DFT results

Task: estimate the r²SCAN+rVV10 result for the strontium selenide Sr2Se3 in C2/c, no. 15.
Answer: me* 0.53 m0

Task: estimate the r²SCAN+rVV10 result for Na3TbY2Te6 in C2/m.
Answer: me* 0.46 m0

Q: What does mBJ give for ZrIrSb in F-43m?
A: The me* is 0.42 m0.

Task: estimate the r²SCAN+D3(BJ) result for LuHTeSe in Pm.
Answer: me* 0.65 m0